scandium tantalate (ScTaO4) (No. 30), interstitial tantalum (Ta(i)), growth conditions giving the lowest defect formation energy by r2SCAN with HSE06 band edges -> defect formation energy at the valence band maximum (q = +4) -11.64 eV, defect formation energy at the valence band maximum (q = +3) -8.10 eV, defect formation energy at the valence band maximum (q = +2) -4.14 eV, defect formation energy at the valence band maximum (q = +1) 0.03 eV, defect formation energy at the valence band maximum (q = 0) 4.36 eV
2H-tungsten diselenide (No. 194), interstitial nitrogen (N(i)), growth conditions giving the lowest defect formation energy by r2SCAN+rVV10 with HSE06 band edges -> defect formation energy at the valence band maximum (q = +1) 3.26 eV, defect formation energy at the valence band maximum (q = 0) 3.36 eV, defect formation energy at the valence band maximum (q = -1) 4.01 eV
CuAlTe2 (I-42d), Al vacancy, in the growth that favours it most by r2SCAN+rVV10 with HSE06 band edges (remark: further charges may be stable) -> defect formation energy at the valence band maximum (q = -3) 3.90 eV
Cd2Ge2As3P (C2), interstitial H, in the growth that favours it most by r2SCAN+rVV10 with HSE06 band edges -> defect formation energy at the valence band maximum (q = +1) 0.88 eV, defect formation energy at the valence band maximum (q = 0) 1.69 eV, defect formation energy at the valence band maximum (q = -1) 2.65 eV
perovskite BaZrS3 (Pnma), Ba on Zr's site, in the growth that favours it most by r2SCAN+rVV10 with HSE06 band edges (remark: further charges may be stable) -> defect formation energy at the valence band maximum (q = 0) 2.74 eV, defect formation energy at the valence band maximum (q = -2) 5.44 eV
CuGaSeS (I212121), Mg on Ga's site, in the growth that favours it most by r2SCAN with HSE06 band edges -> defect formation energy at the valence band maximum (q = 0) 0.97 eV, defect formation energy at the valence band maximum (q = -1) 1.03 eV
Sr5Ga6O14 (No. 14), gallium-on-strontium antisite (Ga(Sr)), 4e position (0.16, 0.09, 0.47), grown under conditions most conducive to this defect by r2SCAN with HSE06 band edges -> defect formation energy at the valence band maximum (q = 0) 1.82 eV, defect formation energy at the valence band maximum (q = -1) 5.07 eV
barium tetragermanate (BaGe4O9) (No. 150), oxygen vacancy defect (Vac(O)), Wyckoff position 6g (0.25, 0.51, 0.33), chemical potential limit giving the lowest defect formation energy by r2SCAN with HSE06 band edges (remark: further charges may be stable) -> defect formation energy at the valence band maximum (q = +2) -4.88 eV, defect formation energy at the valence band maximum (q = +1) -1.70 eV, defect formation energy at the valence band maximum (q = 0) 0.77 eV